r2SCAN gives a C-on-O substitution (next to 1 Ta) in Ba4CaTa3O12 (Im-3m, No. 229) (doped with 4.17% carbon) a d_avg (doped site to nearest atom) of 1.902 Å and a relative variation of the volume per atom of 3.164 %.